compound  space group  method  remark  result
NaLi7O4  R-3m  r2SCAN  -  magnetic moment 0.00 μB/formula unit
NaTl3Se4  Cccm  r²SCAN+rVV10  -  total magnetic moment per formula unit 0.00 μB
Rb2Ge2SiO7  P21  r²SCAN+rVV10  -  total moment μ_tot 0.00 μB per formula unit
SrLaZn2  Fm-3m  r2SCAN  -  magnetic moment 0.00 μB per formula unit
PH3Cl2  R-3m  r²SCAN+D4  -  total spin moment 0.00 μB/formula unit
YMnGe2O7  Cmme  PBE+U  -  magnetic moment 0.00 μB per formula unit
Mg2ZnTe3  Cc  r²SCAN+rVV10  -  total magnetic moment 0.00 μB per formula unit
Th2S3-type Ti2O3  Pnma  r2SCAN  -  total magnetic moment per formula unit 0.00 μB
Pb2InSe2I  P3m1  r²SCAN+rVV10  -  total spin moment 0.00 μB per formula unit
MnFe  R-3m  LDA  -  total magnetic moment 2.86 μB/formula unit
distrontium stannate (Sr2SnO4)  P42/ncm  r2SCAN  -  magnetic moment 0.00 μB/formula unit
Li2AgSiO4  C2/c  r2SCAN  -  total magnetic moment per formula unit 0.00 μB
Nb3WFe2  P4/mmm  r2SCAN  another spin order may be lower  total spin moment per formula unit 2.36 μB
Cs4NbAlSb4  I222  r²SCAN+rVV10  -  total spin moment 0.00 μB per formula unit
Co9S4  I4/m  r2SCAN  -  magnetic moment 0.00 μB/formula unit
FeRhCo2  I-4m2  PBEsol  another spin order may be lower  total magnetic moment per formula unit 5.98 μB
Hf3NbSi6As2  P-1  r2SCAN  -  total spin moment per formula unit 0.00 μB
Ru3CuCo3  R3m  r2SCAN  another spin order may be lower  total magnetic moment 7.6 μB per formula unit
LiCo4AlO8  F-43m  HSE06  -  net magnetic moment 0.00 μB per formula unit
Li4FeF7  F-43m  r2SCAN  other calculations of this phase find no net moment  total spin moment 5.00 μB per formula unit
La2Be2GeO7  P-421m  r2SCAN  -  magnetic moment per formula unit 0.00 μB
Li2MgB2F2  R3m  PBE  -  total magnetic moment 0.00 μB/formula unit
CaTh3As4  Pm-3m  r2SCAN  -  magnetic moment 0.00 μB per formula unit
RbNiSnO4  Pnma  r2SCAN  -  total spin moment 0.00 μB/formula unit